orthorhombic K2NaAlP2 [Ibam] was studied in r²SCAN, where its V/N equals 25.2 Å³/atom.
Within r²SCAN, orthorhombic Re6SiB2 [Pbcn] is found to have a V/N of 12.2 Å³/atom.